crystal; symmetry; system; functional; remark; energy of defect formation with the Fermi level at the gap centre [eV]
BaCa2Ti2O7; I4/mmm, #139; oxygen-site vacancy, site 4e, (x, y, z) = (0, 0, 0.3), μ limit with the lowest defect E_form; r2SCAN with HSE06 band edges; "further charges may be stable; The perfect crystal gains by a distortion that a defect or a carrier set off in another calculation, so it is probably unstable at 0 K, and these numbers are for the undistorted form"; -3.23